DFT results

cubic sodium iodide (100)/cubic cadmium telluride (100), coincidence cell 2 | r2SCAN+rVV10 | ideal work of separation: 0.402 J/m² | smallest cross-interface atomic separation: 3.14 Å | interface dipole (ID): -0.827 eV